DFT results

CuVAs2S6 (P1); DFT (HSE06); HSE06 generalized Kohn–Sham gap underlying the G₀W₀ calculation: 1.75 eV